[r²SCAN] AuNiTa (Imm2): σ_abs/V for a small spherical nanoparticle in water at λ = 400–700 nm = 8.3 μm²/μm³, σ_abs/V for a small spherical nanoparticle in water at λ = 700–1350 nm = 4.8 μm²/μm³
[r²SCAN] SnTiHf (P6₃/mmc): σ_abs/V for a small spherical nanoparticle in water at λ = 400–700 nm = 16 μm²/μm³, σ_abs/V for a small spherical nanoparticle in water at λ = 700–1350 nm = 5.3 μm²/μm³
[r²SCAN] FeMn₄Zr₅ (P4/mmm): σ_abs/V for a small spherical nanoparticle in water at λ = 400–700 nm = 18 μm²/μm³, σ_abs/V for a small spherical nanoparticle in water at λ = 700–1350 nm = 6.9 μm²/μm³
[r²SCAN] TiAs2 (Pnma): σ_abs/V for a small spherical nanoparticle in water at λ = 400–700 nm = 7.3 μm²/μm³, σ_abs/V for a small spherical nanoparticle in water at λ = 700–1350 nm = 2.9 μm²/μm³
[r²SCAN+rVV10] Sn₃Se₃S (Cmcm): σ_abs/V for a small spherical nanoparticle in water at λ = 400–700 nm = 11 μm²/μm³, σ_abs/V for a small spherical nanoparticle in water at λ = 700–1350 nm = 8.6 μm²/μm³
[r²SCAN] RhCaAs (I4₁md): σ_abs/V for a small spherical nanoparticle in water at λ = 400–700 nm = 23 μm²/μm³, σ_abs/V for a small spherical nanoparticle in water at λ = 700–1350 nm = 7.6 μm²/μm³
[r²SCAN] RhMnCrSi (F-43m): σ_abs/V for a small spherical nanoparticle in water at λ = 400–700 nm = 8.3 μm²/μm³, σ_abs/V for a small spherical nanoparticle in water at λ = 700–1350 nm = 3.1 μm²/μm³
[r²SCAN+rVV10] AsTe (Fm-3m): σ_abs/V for a small spherical nanoparticle in water at λ = 400–700 nm = 2.6 μm²/μm³, σ_abs/V for a small spherical nanoparticle in water at λ = 700–1350 nm = 0.37 μm²/μm³
[r²SCAN] Sr3PdPt6B2 (R-3m): σ_abs/V for a small spherical nanoparticle in water at λ = 400–700 nm = 20 μm²/μm³, σ_abs/V for a small spherical nanoparticle in water at λ = 700–1350 nm = 4.2 μm²/μm³
[r²SCAN] Ga₂Zn₃Ca (C2/m): σ_abs/V for a small spherical nanoparticle in water at λ = 400–700 nm = 12 μm²/μm³, σ_abs/V for a small spherical nanoparticle in water at λ = 700–1350 nm = 4.4 μm²/μm³
[r²SCAN] Os₃Ru₃W₂ (Pm): σ_abs/V for a small spherical nanoparticle in water at λ = 400–700 nm = 7.3 μm²/μm³, σ_abs/V for a small spherical nanoparticle in water at λ = 700–1350 nm = 3.9 μm²/μm³
[r²SCAN] PtRhZr (P6₃/mmc): σ_abs/V for a small spherical nanoparticle in water at λ = 400–700 nm = 9.3 μm²/μm³, σ_abs/V for a small spherical nanoparticle in water at λ = 700–1350 nm = 4.6 μm²/μm³
[r²SCAN] Nb6PtSb (Pm-3): σ_abs/V for a small spherical nanoparticle in water at λ = 400–700 nm = 11 μm²/μm³, σ_abs/V for a small spherical nanoparticle in water at λ = 700–1350 nm = 2.7 μm²/μm³
[r²SCAN] MnZrSb₂ (P-3m1): σ_abs/V for a small spherical nanoparticle in water at λ = 400–700 nm = 15 μm²/μm³, σ_abs/V for a small spherical nanoparticle in water at λ = 700–1350 nm = 6.8 μm²/μm³
[r²SCAN] GaLa₃ (P2₁/m): σ_abs/V for a small spherical nanoparticle in water at λ = 400–700 nm = 14 μm²/μm³, σ_abs/V for a small spherical nanoparticle in water at λ = 700–1350 nm = 3.8 μm²/μm³
[r²SCAN] spinel Ni₃S₄: σ_abs/V for a small spherical nanoparticle in water at λ = 400–700 nm = 21 μm²/μm³, σ_abs/V for a small spherical nanoparticle in water at λ = 700–1350 nm = 4.9 μm²/μm³
[r²SCAN] CuPd₅Sb (P4/mmm): σ_abs/V for a small spherical nanoparticle in water at λ = 400–700 nm = 18 μm²/μm³, σ_abs/V for a small spherical nanoparticle in water at λ = 700–1350 nm = 5.3 μm²/μm³
[r²SCAN] SnZn₃Ca₂ (Fmmm): σ_abs/V for a small spherical nanoparticle in water at λ = 400–700 nm = 23 μm²/μm³, σ_abs/V for a small spherical nanoparticle in water at λ = 700–1350 nm = 4.6 μm²/μm³
[r²SCAN] MgNiAl4 (Pmma): σ_abs/V for a small spherical nanoparticle in water at λ = 400–700 nm = 8.4 μm²/μm³, σ_abs/V for a small spherical nanoparticle in water at λ = 700–1350 nm = 3.2 μm²/μm³
[r²SCAN] Cr₂WV (F-43m): σ_abs/V for a small spherical nanoparticle in water at λ = 400–700 nm = 8.5 μm²/μm³, σ_abs/V for a small spherical nanoparticle in water at λ = 700–1350 nm = 4.2 μm²/μm³
[r²SCAN] La2PdGa4Al3 (P-4m2): σ_abs/V for a small spherical nanoparticle in water at λ = 400–700 nm = 14 μm²/μm³, σ_abs/V for a small spherical nanoparticle in water at λ = 700–1350 nm = 3.8 μm²/μm³
[r²SCAN] ZnPt₂W (P4/mmm): σ_abs/V for a small spherical nanoparticle in water at λ = 400–700 nm = 14 μm²/μm³, σ_abs/V for a small spherical nanoparticle in water at λ = 700–1350 nm = 4.3 μm²/μm³
[r²SCAN] Rh₃Sc₃Ge₂Si (P-62m): σ_abs/V for a small spherical nanoparticle in water at λ = 400–700 nm = 15 μm²/μm³, σ_abs/V for a small spherical nanoparticle in water at λ = 700–1350 nm = 4.9 μm²/μm³
[r²SCAN] Ga₄Au₅Ca₂ (Fmmm): σ_abs/V for a small spherical nanoparticle in water at λ = 400–700 nm = 24 μm²/μm³, σ_abs/V for a small spherical nanoparticle in water at λ = 700–1350 nm = 3.8 μm²/μm³
[r²SCAN] ZnLa₆Ge (I4/mmm): σ_abs/V for a small spherical nanoparticle in water at λ = 400–700 nm = 15 μm²/μm³, σ_abs/V for a small spherical nanoparticle in water at λ = 700–1350 nm = 3.4 μm²/μm³
[r²SCAN] Zn₃Y₂Ca (P4/mmm): σ_abs/V for a small spherical nanoparticle in water at λ = 400–700 nm = 19 μm²/μm³, σ_abs/V for a small spherical nanoparticle in water at λ = 700–1350 nm = 7.4 μm²/μm³
[r²SCAN] ZnNiCoMn (F-43m): σ_abs/V for a small spherical nanoparticle in water at λ = 400–700 nm = 14 μm²/μm³, σ_abs/V for a small spherical nanoparticle in water at λ = 700–1350 nm = 5.9 μm²/μm³
[r²SCAN] Ni₉Co₂Cr (P4/mmm): σ_abs/V for a small spherical nanoparticle in water at λ = 400–700 nm = 12 μm²/μm³, σ_abs/V for a small spherical nanoparticle in water at λ = 700–1350 nm = 3.1 μm²/μm³
[r²SCAN] BiPd₇P₂ (I4/mmm): σ_abs/V for a small spherical nanoparticle in water at λ = 400–700 nm = 18 μm²/μm³, σ_abs/V for a small spherical nanoparticle in water at λ = 700–1350 nm = 5.4 μm²/μm³
[r²SCAN] Ir₂MgGe (Fm-3m): σ_abs/V for a small spherical nanoparticle in water at λ = 400–700 nm = 13 μm²/μm³, σ_abs/V for a small spherical nanoparticle in water at λ = 700–1350 nm = 4.9 μm²/μm³
[r²SCAN] Zn₄Au₃Ag₂ (C2/m): σ_abs/V for a small spherical nanoparticle in water at λ = 400–700 nm = 23 μm²/μm³, σ_abs/V for a small spherical nanoparticle in water at λ = 700–1350 nm = 0.89 μm²/μm³
[r²SCAN] Al₂AuCu₃ (C2/m): σ_abs/V for a small spherical nanoparticle in water at λ = 400–700 nm = 16 μm²/μm³, σ_abs/V for a small spherical nanoparticle in water at λ = 700–1350 nm = 3.8 μm²/μm³